compound	space group	functional	intensity reflection coefficient at 450 nm [%]	intensity reflection coefficient at 550 nm [%]	intensity reflection coefficient at 633 nm [%]	intensity reflection coefficient at 650 nm [%]
NiCuSi	P21/m	r²SCAN	50	57	62	63
AlCu$_{2}$La$_{2}$	#127	r²SCAN	54	53	52	53
Fe6CN	R-3	r²SCAN	51	55	55	55
AuRh$_{3}$Y$_{4}$	#123	r²SCAN	37	43	52	55